DFT results

r²SCAN gives tetragonal CsO2 (I4/mmm) a volume of the conventional unit cell (Z = 2) of 138.8 Å³.
r2SCAN+SOC gives BaPtAl2 (Cmcm) a unit cell volume (16 atoms) of 390.3 Å³.